First-principles data

With HSE06+D3(BJ), we obtain for CH<sub>3</sub>N<sub>3</sub>O<sub>2</sub>S in #2 a unit cell volume (Z = 2) of 228.8 Å³ and a volume per atom of 11.44 Å³.
Calculations on Ba2ZnWO6 in Fm-3m with SevenNet-l3i5 (machine-learned potential) yield a unit cell volume (Z = 4) of 562.9 Å³.